{"formula": "S2V", "sg": "P-3m1", "xc": "r2SCAN+D3(BJ)", "atomic volume [Å3/atom]": 17.0}
{"formula": "ordered Ta0.5Nb0.5Se2", "sg": "P-6m2", "xc": "r2SCAN+rVV10", "density of electronic states at ε_F [per eV per atom]": 0.32}
{"formula": "CaFeO6Si2 hedenbergite", "xc": "revPBE+D3", "rigidity modulus μ of the isotropic aggregate [GPa]": 57.7, "aggregate Young's modulus [GPa]": 149, "ν_iso": 0.289, "second-order elastic constant C11 [GPa]": 226, "second-order elastic constant C12 [GPa]": 90.1, "second-order elastic constant C13 [GPa]": 67.7, "expt.": "shear modulus 61 GPa (hedenbergite, single crystal, 298 K, isotropic aggregate value)"}
{"formula": "Ta", "sg": "Im-3m", "case": "-0.5% equibiaxial strain in (111)", "xc": "MS-B86bl", "in-plane ρλ product [10⁻¹⁶ Ω m²]": 4.135, "ρλ along the c-axis [10⁻¹⁶ Ω m²]": 4.105, "ΔE vs. the undeformed cell [meV atom⁻¹]": 0.771, "mean in-plane stress σ_∥ (positive = tensile) [GPa]": -1.385}